r2SCAN predicts that Ga2TaNb3O12 (space group Cmm2) has a heat of formation of -2.67 eV per atom.

r2SCAN predicts that a neutral iron vacancy in Hf3MnFe8 (space group P3m1) has a net magnetic moment of the vacancy supercell relative to the pristine supercell of -1.71 μ_B.

r2SCAN gives ScMg2Ir2 (space group Cmmm) a free-carrier plasma energy without interband screening of 5.12 eV, a lowest unscreened intraband plasma energy over electric-field directions of 4.55 eV, a lowest plasmon energy of 10.96 eV, a plasmonic figure of merit −ε′/ε″ at 633 nm of 0.35, a solar absorptance αs (opaque) of 40 % and a visible light transmittance of a 10 nm film of 29 %.

r2SCAN gives RhPd3 (space group Pm-3m) a cell volume per atom of 14.8 Å³ per atom.

r2SCAN gives Ca4PdCu3 (space group Pmm2) a heat of formation of -0.27 eV per atom.

HSE06+BSE predicts that the (010) face of HgGeSe (space group P21/m) (5.9 Å thin film) has a lowest direct exciton binding energy of 0.493 eV and a spectral position of the lowest-energy bright exciton of 1.189 eV.

HSE06 gives electrons as charge carriers in neodymium oxybromide (space group P4/nmm) a maximum S²σ/τ at 300 K of 39 ×10¹⁰ W/(m K² s), a maximum S²σ/τ at 600 K of 85 ×10¹⁰ W/(m K² s) and a maximum S²σ/τ at 900 K of 110 ×10¹⁰ W/(m K² s).

r2SCAN predicts that Ru2NiSnSi2 (space group P4/mmm) (in the Ru2NiGeSi2 lattice) (remark: doubtful: a control may not isolate what it is meant to, or may not be quite as described) has an elastic modulus C44 of 103.4 GPa.